Calculated properties

Q: What does r2SCAN+rVV10 give for triclinic Cl3Li11P2S9 (P1, No. 1)?
A: The unit cell volume (25 atoms) is 470.2 Å³ and the volume per atom is 18.81 Å³.

Q: What does DFT-PBEsol give for tetragonal GaIr2LaTi (I-4m2, No. 119)?
A: The cell volume is 188.6 Å³ and the number of atoms in the cell is 10.

Q: What does DFT (r2SCAN) give for tetragonal AlCrGa2Ru4 (I4_1/amd, No. 141)?
A: The cell volume is 428.2 Å³ and the number of atoms in the cell is 32.

Q: What does DFT (r2SCAN) give for tetragonal GaO3Si (I4_1/a, No. 88)?
A: The cell volume V is 2518 Å³ and the number of atoms in the cell is 160.

Task: estimate the DFT-PBEsol result for tetragonal Al2Ni3Ta (P4/mmm, No. 123).
Answer: conventional cell volume 74.45 Å³ and number of atoms in the cell 6

Task: estimate the r2SCAN+rVV10 result for rhombohedral As5In7S3 (R3m, No. 160).
Answer: volume of the conventional unit cell (hexagonal axes) 1252 Å³ and number of formula units Z 3

Task: estimate the TM result for HfTiNi2Si2 (R3m).
Answer: volume of the conventional unit cell (hexagonal axes, 18 atoms) 267.1 Å³

Task: estimate the vdW-DF result for monoclinic antimony tribromide (SbBr3) (C2/m, No. 12).
Answer: cell volume (Z = 4) 617.9 Å³

Task: estimate the SevenNet-l3i5 (machine-learned potential) result for AlAgCu2 (P2/m).
Answer: unit-cell volume 56.76 Å³ and number of formula units Z 1

Task: estimate the DFT-PBE result for orthorhombic AlAsGaSb (Pmm2, No. 25).
Answer: unit cell volume (4 atoms) 108.9 Å³

Task: estimate the DFT-PBEsol result for orthorhombic CdPPbSb (I2_12_12_1, No. 24).
Answer: unit cell volume (16 atoms) 493.1 Å³

Q: What does DFT (LDA) give for rhombohedral AsBInN (R3m, No. 160)?
A: The volume of the unit cell (hexagonal axes) is 335.6 Å³, the number of formula units Z is 6 and the volume per atom is 13.98 Å³.

Task: estimate the DFT (r2SCAN) result for TiMo5Al2 (P-4m2).
Answer: cell volume V 122.0 Å³, number of atoms in the cell 8 and volume per atom 15.25 Å³

Q: What does hybrid DFT (HSE06) give for tetragonal Cd2S4Si (I-42m, No. 121)?
A: The cell volume is 349.9 Å³ and the number of atoms in the cell is 14.

Task: estimate the DFT-PBEsol result for tetragonal YZnZr2 (P4mm, No. 99).
Answer: unit cell volume (4 atoms) 88.02 Å³

Q: What does DFT (LDA) give for trigonal MoN2W (P3m1, No. 156)?
A: The unit cell volume is 45.70 Å³ and the number of formula units Z is 1.